Calculated properties

At the r2SCAN+rVV10 level, MgSrBaSbAs (No. 36) shows a calculated slope of the minimum direct gap vs. ln(V/V_0) of -2.44 eV and a bulk modulus of 36.9 GPa.
At the r2SCAN+rVV10 level, CsYCdSe3 (Cmcm) shows a calculated slope of the minimum direct gap vs. ln(V/V_0) of -1.04 eV and a bulk modulus of 25.7 GPa.
At the r2SCAN+rVV10 level, Sr2Ba3Sb3 (No. 193) shows a calculated slope of the minimum direct gap vs. ln(V/V_0) of 0.96 eV, a d ln M/d ln V of 0.02 and a bulk modulus of 29.4 GPa.
According to r2SCAN+rVV10, Ag2Ba2SbP (No. 187) has a calculated slope of the minimum direct gap vs. ln(V/V_0) of -3.23 eV and a bulk modulus of 49.1 GPa.